Simulation summary

Within DFT-r2SCAN, the Mössbauer signal from 119Sn nuclei in SnCdGeO5 (space group C2/c) is found to have a δ(Sn) relative to CaSnO3 or SnO2 of 0.03 mm/s, a quadrupole splitting (QS) at the Sn site of 0.96 mm/s, a V_zz at the Sn nucleus of -11.5 ×10²¹ V/m² and an electric field gradient asymmetry η at the tin nucleus of 0.25.
Within DFT-r2SCAN, the 119Sn Mössbauer spectrum of RbSnPO4 (space group P21/m) is found to have a δ(Sn) relative to CaSnO3 or SnO2 of 2.93 mm/s, a quadrupole splitting (QS) at the Sn site of 2.21 mm/s, a V_zz at the Sn nucleus of -26.6 ×10²¹ V/m² and an electric field gradient asymmetry η at the tin nucleus of 0.03.
The Mössbauer signal from 119Sn nuclei in SnMgSi2O6 (space group C2/c) was studied in DFT-r2SCAN, where its δ(Sn) relative to CaSnO3 or SnO2 equals 3.19 mm/s, its quadrupole splitting (QS) at the Sn site equals 2.01 mm/s, its V_zz at the Sn nucleus equals -23.8 ×10²¹ V/m² and its electric field gradient asymmetry η at the tin nucleus equals 0.33.
Within DFT-r2SCAN, the 119Sn Mössbauer spectrum of ScZrSnC (space group P63mc) is found to have a δ(Sn) relative to CaSnO3 or SnO2 of 2.16 mm/s, a quadrupole splitting (QS) at the Sn site of 2.89 mm/s, a V_zz at the Sn nucleus of -34.9 ×10²¹ V/m² and an electric field gradient asymmetry η at the tin nucleus of 0.00.
Within r2SCAN+rVV10, the 119Sn Mössbauer spectrum of K3Ca2SnCl9 (space group P-3m1) is found to have a δ(Sn) relative to CaSnO3 or SnO2 of 4.43 mm/s, a quadrupole splitting (QS) at the Sn site of 0.22 mm/s, a V_zz at the Sn nucleus of -2.64 ×10²¹ V/m² and an electric field gradient asymmetry η at the tin nucleus of 0.00.
Within DFT-r2SCAN, the Mössbauer signal from 119Sn nuclei in Sn2Ga2Mg3 (space group C2/m) is found to have a δ(Sn) relative to CaSnO3 or SnO2 of 2.01 mm/s, a quadrupole splitting (QS) at the Sn site of -0.25 mm/s, a V_zz at the Sn nucleus of 2.92 ×10²¹ V/m² and an electric field gradient asymmetry η at the tin nucleus of 0.33.
Within DFT-r2SCAN, the 119Sn Mössbauer spectrum of Sr2ZrSnO6 (space group Fm-3m) is found to have a δ(Sn) relative to CaSnO3 or SnO2 of -0.01 mm/s and a quadrupole splitting (QS) at the Sn site of 0.00 mm/s.
The Mössbauer signal from 119Sn nuclei in SnCdK2 (space group Cmcm) was studied in DFT-r2SCAN, where its δ(Sn) relative to CaSnO3 or SnO2 equals 2.07 mm/s, its quadrupole splitting (QS) at the Sn site equals 0.45 mm/s, its V_zz at the Sn nucleus equals -4.95 ×10²¹ V/m² and its electric field gradient asymmetry η at the tin nucleus equals 0.77.